I41/amd Mo2N(001) on I41/amd Mg2NF(001) by r2SCAN+rVV10 -> shortest interatomic distance across the interface 2.27 Å, interface dipole barrier 1.78 eV
TaO2(100) (P42/mnm) grown on FeP2(001) (Pnnm) by r2SCAN+rVV10 -> shortest interatomic distance across the interface 1.74 Å, interface dipole barrier -0.30 eV